Computed values

* AgCu8 (space group Immm, no. 71): r2SCAN rigidity modulus 50 GPa, Young's modulus E 135 GPa
* NdAl3C3 (space group P63/mmc): r2SCAN rigidity modulus 134 GPa, Young's modulus E 314 GPa